* LaIn2 (Imma), (101) surface, ending in La over 2 In: r2SCAN direction-averaged surface stress (tensile positive) 1.5 N/m
* AgMg2GaTe4 (I-42m): HSE06 with spin-orbit coupling where it matters, over all directions conduction-band effective mass 0.19 m0